DFT results

1. Pd2CoNiSb8 (No. 2): r2SCAN lattice constant a 6.347 Å, lattice constant b 6.404 Å, lattice constant c 6.411 Å, density 8.316 g/cm³, mean distance to the nearest neighbour 2.566 Å, shortest distance from Sb to its first shell of neighbours 2.512 Å
2. BaCaZnP2 (No. 36), C dopant on a P site (CP), site at 0 0.16 0.55, multiplicity 4, Wyckoff letter a: r²SCAN+rVV10 with HSE06 band edges transition level above valence band (0/-1) 0.52 eV, transition level below conduction band (0/-1) 0.68 eV
3. hcp Al, substitutional Nb atom (NbAl), with 5.56% niobium: BEEF-vdW (remark: doubtful: the k-mesh, or the interpolation on it, may be too coarse) density of states within about 0.4 eV of the Fermi level 0.437 states/eV per atom
4. Au4In3Sn2Sb (No. 156), neutral Sn vacancy (VSn) (4-fold site), 30 atoms per supercell, pure elements as reference: PET-OMAD-S (machine-learned potential) defect formation energy 1.0 eV
5. Pd13Al2 (No. 2): r2SCAN states at the Fermi level per eV per atom of its element (Pd 4d) 1.12, states at the Fermi level per eV per atom of its element (Al 3p) 0.15
6. Y3VPd12 (No. 229), double counting: fixed, bands: r2scan, kelvin: 600: r²SCAN+DMFT at 600 K with a fixed double counting magnetic ions' share of the states at the poorer edge of the gap by DMFT, taken as 0 if there is no gap or a wide band sets it 0.00 %
7. FeB-type LaCu: r2SCAN absorption of a small sphere in water (400 to 700 nm) 23 μm²/μm³, absorption of a small sphere in water (700 to 1350 nm) 4.0 μm²/μm³
8. ice VIII (H2O) (No. 141): r²SCAN0 computed band gap 8.7 eV [experiment: H2O (ice, P63/mmc): optical gap 7.4 eV (ultraviolet absorption edge)]
9. NaBaTbBr6 (No. 163), neutral Na vacancy (VNa), μ_Na at the Na-rich limit: r²SCAN+rVV10 unrelaxed formation energy 5.02 eV, change of net moment without 4f moments 1 μB
10. Nb2Se9 (No. 15): r²SCAN+rVV10 electron mass (at 10° from c) 0.42 m_e, electron mass (along b) 2.2 m_e, electron mass (at 10° from the normal to the bc plane) 2.3 m_e
11. alpha-CO, ε = -3.6% along [001], all other strain components zero: HSE06+D3 (remark: doubtful: the cells may differ in a second way, such as a distortion that only some of them made, so their differences needn't come from the stated change) computed smallest direct gap 7.837 eV
12. CsRbGeSe2S (No. 12): r²SCAN+rVV10 mean Bader basin volume (Cs) 39.2 Å³, mean Bader basin volume (Rb) 29.2 Å³, mean Bader basin volume (Ge) 15.3 Å³, mean Bader basin volume (Se) 40.2 Å³, mean Bader basin volume (S) 37.7 Å³